DFT results

compound; space group; functional; fall of the electrons' velocity between the field of its maximum and twice that field [%]; maximum drift velocity of electrons [10⁷ cm/s]; field at which electrons reach 90% of their maximum velocity [kV/cm]; electron mobility along the field by Monte Carlo [cm²/(V s)]; mean energy of electrons at 20 kV/cm [eV]; mean velocity of electrons over their first 50 nm at 20 kV/cm [10⁷ cm/s]
monoclinic Cu3PSe3S; Cm, #8; ensemble Monte Carlo (on r2SCAN's valleys corrected by HSE06); 5; 0.63; 21; 500; 0.074; 0.55